First-principles data

CDO-type zeolite silica (Cmcm) by DFT (r2SCAN) => electron mass (along c) 0.58 m_e, electron mass (along a) 0.61 m_e, electron mass (along b) 0.72 m_e [measured: SiO2 (amorphous): electron mass 0.5 m_e (film, tunnelling effective mass, thermally grown thin oxide, Fowler-Nordheim tunnelling)]
Ti6TlBi (Amm2) by DFT (r2SCAN) => largest atomic moment 1.12 μB, magnetisation 0.00 T, size of the spin polarisation at Fermi level 0.00 %, lead of parallel spins over the best other order -53 meV per magnetic atom
In6As5Sb (C2), Pb substituting for In (next to 4 As), 1 in 24 by optB88-vdW (remark: doubtful: it includes the strain energy of another functional's geometry) => substitution energy 0.9 eV
monoclinic chromium(III) chloride by rVV10 => energy of formation -1.3 eV per atom [measured: formation enthalpy -136.2 kcal/mol, or -1.477 eV/atom (violet form)]
CsAg (Fm-3m) by DFT (r2SCAN) => shear modulus 3 GPa, Young's modulus 8 GPa
Sr4Au3Sn (Pmm2) by DFT (r2SCAN) => density of states within about 0.2 eV of the Fermi level 0.647 states/eV per atom
InGaO3 (R-3), gallium self-interstitial, in the growth limit that most favours this defect by r2SCAN with HSE06 band edges (remark: further charges may be stable) => formation energy with Fermi level at valence band top (charge +3) -7.09 eV, formation energy with Fermi level at valence band top (charge +2) -3.82 eV, formation energy with Fermi level at valence band top (charge 0) 2.92 eV
CaAg2O4 (I4_1/a) by DFT (r2SCAN) => calculated band gap 1.3 eV
Ca2SeS2 (C2/m) by DFT (LDA) => calculated band gap 0.8 eV
CdSiAsP (Cc) by DFT (r2SCAN) (remark: signs depend on the cell's orientation) => electrons' part of the Pockels coefficient (r13) 3.47 pm/V, electrons' part of the Pockels coefficient (r23) -3.46 pm/V, electrons' part of the Pockels coefficient (r51) 3.56 pm/V, electrons' part of the Pockels coefficient (r42) -3.55 pm/V, electrons' part of the Pockels coefficient (r11) -0.20 pm/V, electrons' part of the Pockels coefficient (r31) 0.22 pm/V
CuAlSnSe4 (I-4), electron carriers by HSE06 + spin-orbit coupling => Seebeck coefficient at 300 K (doping 1e+18 per cm³) -294 μV/K, Seebeck coefficient at 300 K (doping 1e+19 per cm³) -125 μV/K, Seebeck coefficient at 300 K (doping 1e+20 per cm³) -83 μV/K, Seebeck coefficient at 300 K (doping 1e+21 per cm³) -35 μV/K
ordered ScSe0.75S0.25 (Cmmm) by DFT (r2SCAN) => bulk modulus 91 GPa